Calculated properties

Al₅As₃Se₂S (Pmm2, #25), carriers: both by full matrix elements in PBEsol, on HSE06's bands -> electron mobility calculated with full electron–phonon matrix elements 170 cm²/Vs, full-matrix-element hole mobility 81 cm²/Vs